formula, system, theory, "dopant donor level below the conduction-band bottom, by HSE06 [eV]", "defect's deepest level by HSE06, from the nearer band edge [eV]"
CaO, La-on-Ca substitution (La_{Ca}), the study of a defect in HSE06 (on r²SCAN+rVV10's structures), 0.11, 0.11